Calculated properties

compound, space group, case, method, density of electronic states g(E) within roughly 0.4 eV on either side of the Fermi level [states/eV per atom], largest local magnetic moment (spin contribution) [Bohr magnetons], elastic strain energy [meV atom⁻¹], "average in-plane normal stress (+ tensile, − compressive) [GPa]"
ZrMn2Zn3, P4/mmm, "-3% biaxial strain in the (001) plane, other dimensions held", PBEsol, 0.666, 3.072, 20.05, -7.747